1. ordered PtSe₁.₆Te₀.₄ (space group P3̄m1): vdW-DF3-opt2 DOS within ~0.4 eV of E_F 0.319 states/eV per atom
2. ScIr₄Sn₆ (space group I4̄2m): r²SCAN magnetic moment per atom 0.00 Bohr magnetons per atom
3. alpha-BP₃N₆, calculated at 600 K: r²SCAN 50% quantile of the κ_L-weighted phonon frequency distribution 120 cm^-1, 90% quantile of the κ_L-weighted phonon frequency distribution 307 cm^-1
4. Co₁₃Ga₃ (space group Amm2), (100) facet, Co₃Ga-terminated, with 4 Co beneath and, on the other side, Co₃Ga-terminated, with Co₃Ga and 4 Co beneath: r²SCAN average surface energy of the two slab faces 1.92 J/m^2, tensile surface stress averaged over both faces and all in-plane directions 2.5 N/m
5. Zn3P4S (space group Pna21): r²SCANh calculated minimum vertical gap between the valence and conduction bands 1.83 eV, density 3.66 g/cc, E_hull (compound itself excluded from the hull) 110 meV per atom
6. Ti₈IrSn₂ (space group Immm): r²SCAN number of 5p electrons per tin atom in filled states 3.3, E_F-referenced center of mass of the occupied Sn 5p partial DOS -3.23 eV
7. HfNiCuIn (space group F4̄3m), (100) facet, HfIn-terminated, with NiCu beneath: r²SCAN E_vac − E_F 4.11 eV
8. (H₃O)₂GeF₆·2H₂O (space group P2₁/c): r²SCAN+rVV10 number of 4s electrons per germanium atom in filled states 0.5, VBM-referenced center of mass of the occupied Ge 4s partial DOS -6.94 eV, number of 4p electrons per germanium atom in filled states 0.7, VBM-referenced center of mass of the occupied Ge 4p partial DOS -4.04 eV, number of 2p electrons per oxygen atom in filled states 5.0, VBM-referenced center of mass of the occupied O 2p partial DOS -3.40 eV
9. Y₂Co₃Ru₃B₄ (space group P6/mmm): r²SCAN density 8.13 g/cc, E_hull (compound itself excluded from the hull) 86 meV per atom, E_coh per atom 5.92 eV atom⁻¹, electronic DOS g(E_F) 0.37 per eV per atom
10. V6Fe5Ru (space group Immm), 99Ru Mössbauer spectrum: r²SCAN δ(Ru) relative to metallic Ru 0.34 mm/s, e²qQ for Ru 0.04 mm/s, electric field gradient V_zz at Ru 0.53 ×10²¹ V/m², η of the EFG at Ru 0.19
11. Co2TiGe (space group Fm-3m), (110) surface, ending in Co2TiGe over Co2TiGe: r²SCAN specific surface energy 2.20 J/m^2
12. Pm-3m LuMg(100) on Fm-3m MgS(100): r²SCAN+rVV10 with HSE06 band edges (remark: this method failed a lab check: a barrier's change between two metals on one substrate) electron injection barrier 0.902 eV, hole injection barrier 2.93 eV
13. CuGaSnS₄ (space group I4̄): HSE calculated minimum vertical gap between the valence and conduction bands 2.09 eV, calculated band gap including spin-orbit coupling 2.09 eV
14. Pmmn RuB2(110) on P-4m2 InGaSb2(100) [zincblende (110)]: r²SCAN+rVV10 shortest distance across the interface 2.37 Å, interface dipole Δ 1.33 eV
15. ordered Ba₁.₅Ca₀.₅GeO₃ (space group P3̄m1), holes: r²SCAN + spin-orbit coupling maximum PF/τ at 300 K 4.4 ×10¹⁰ W/(m K² s), maximum PF/τ at 600 K 11 ×10¹⁰ W/(m K² s), maximum PF/τ at 900 K 17 ×10¹⁰ W/(m K² s)
16. Sc₃Ni₈Ir (space group R3m): r²SCAN scandium 3d density of states at the Fermi energy per eV per scandium atom 0.45, nickel 3d density of states at the Fermi energy per eV per nickel atom 0.78, iridium 5d density of states at the Fermi energy per eV per iridium atom 1.06
17. Ti5Fe4Ir (space group P4/mmm): r²SCAN local magnetic moment on Ir 0.09 μB
18. Ni₃Ir (space group Pnma): r²SCAN C44 90.1 GPa, C55 104 GPa, C66 88.3 GPa
19. PtCrSbO₆ (space group P4₂nm): r²SCAN+U maximum integrated spin magnetization within an atomic sphere 2.41 μB, altermagnetic stabilisation energy, min E_other − min E_AM -2.6 meV per magnetic atom
20. Y₃Mg₃RhCuAl (space group P6̄): r²SCAN C11 89.3 GPa, C12 40.6 GPa, C13 58.8 GPa, C33 91.9 GPa, C44 45.2 GPa
21. CuAlS₂(103) grown on CuInS₂(103): r²SCAN+rVV10 with HSE06 band edges band offset VBM(CuAlS₂) − VBM(CuInS₂) -0.329 eV, band offset CBM(CuAlS₂) − CBM(CuInS₂) 1.62 eV
22. Sc3HfAg4 (space group I4/mmm), I4/mmm order with 50% unlike pairs: TM DOS within ~0.4 eV of E_F 1.072 states/eV per atom
23. Y₂Pt₉In (space group P4/mmm): r²SCAN heat of formation -0.85 eV atom⁻¹
24. AgP₃Se₆ (space group C2): r²SCAN+rVV10 and r²SCAN vibrational frequency with the highest IR intensity 223 cm^-1, integrated intensity of the strongest infrared absorption band 900 km/mol, total IR intensity 4558 km/mol, maximum polar LO phonon wavenumber 495 cm^-1
25. BaNpVO₆ (space group P312): r²SCAN+U local magnetic moment on Np 1.20 μB, local magnetic moment on V 0.75 μB, local magnetic moment on O -0.07 μB
26. Pd₇In₃ (space group C2/m), (010) facet, 8.2 Å thick layer: r²SCAN+SOC DOS within ~0.2 eV of E_F 0.394 states/eV per atom
27. MoN(101̄0) on a tetragonal YSi₂(001) substrate: r²SCAN+rVV10 shortest distance across the interface 1.74 Å
28. AgCu₂MnSe₄ (space group Ama2): HSE magnetic moment per atom 0.25 Bohr magnetons per atom
29. AgSnSbTe₃ (space group P2₁/m): r²SCAN+rVV10 energy spacing of the two uppermost valence bands 0.34 eV
30. AgBi₂InS₅ (space group Cmc2₁), antisite bismuth on the silver sublattice (BiAg), in the growth regime where the defect forms most readily: r²SCAN with HSE06 band edges midgap formation energy 0.65 eV
31. TlSe-type TlInSe₂, electron carriers: HSE06 + spin-orbit coupling S (900 K, doping 1e+18 cm⁻³) -516 μV K⁻¹, S (900 K, doping 1e+19 cm⁻³) -351 μV K⁻¹, S (900 K, doping 1e+20 cm⁻³) -174 μV K⁻¹
32. Cs2Zn(CO3)2 (space group R-3m): r²SCAN+rVV10 in-plane (ab) hole effective mass 1.5 m0